When Y<sub>8</sub>GaP<sub>3</sub>Se<sub>4</sub> (space group R-3m, rhombohedral) is calculated with r²SCAN, the unit cell volume (hexagonal axes) is 1148 Å³, the number of formula units Z is 3 and the volume per atom is 23.91 Å³.
When Li2GeSi (space group P4/mmm) is calculated with PBE, the unit cell volume is 59.56 Å³, the number of atoms in the cell is 4 and the volume per atom is 14.89 Å³.
When Sr(NO<sub>3</sub>)<sub>2</sub> (strontium nitrate) (space group Pa-3, cubic) is calculated with r²SCAN+rVV10, the conventional cell volume (36 atoms) is 456.1 Å³.
We ran r²SCAN on EuMo6S8 (space group R-3) and found that its conventional cell volume (hexagonal axes) is 848.3 Å³ and its number of formula units Z is 3.